Simulation summary

* KAm(NH2)4 (space group C2/c): r2SCAN meta-GGA average QTAIM charge of K 0.84 e, average QTAIM charge of Am 2.02 e, average QTAIM charge of N -1.35 e, average QTAIM charge of H 0.32 e
* Cr2N (space group #162): r2SCAN meta-GGA average QTAIM charge of Cr 0.83 e, average QTAIM charge of N -1.65 e
* ScCrAl5 (space group #123): r2SCAN meta-GGA average QTAIM charge of Sc 1.35 e, average QTAIM charge of Cr -1.13 e, average QTAIM charge of Al -0.04 e
* KPHSe3 (space group #12): r2SCAN+rVV10 average QTAIM charge of K 0.84 e, average QTAIM charge of P 0.45 e, average QTAIM charge of H 0.14 e, average QTAIM charge of Se -0.48 e
* C5H5CuN3O5 (space group #62): r2SCAN+rVV10 average QTAIM charge of Cu 1.21 e, average QTAIM charge of C 0.78 e, average QTAIM charge of O -0.84 e, average QTAIM charge of N -0.58 e, average QTAIM charge of H 0.16 e
* FePtInO6 (space group P42nm): r2SCAN+U average QTAIM charge of Fe 1.97 e, average QTAIM charge of Pt 2.01 e, average QTAIM charge of In 2.03 e, average QTAIM charge of O -1.00 e
* Y2ZnMnO6 (space group P21/c): r2SCAN+U average QTAIM charge of Y 2.25 e, average QTAIM charge of Zn 1.37 e, average QTAIM charge of Mn 1.98 e, average QTAIM charge of O -1.31 e
* Y10Ta4O25 (space group #6): r2SCAN meta-GGA average QTAIM charge of Y 2.26 e, average QTAIM charge of Ta 3.02 e, average QTAIM charge of O -1.39 e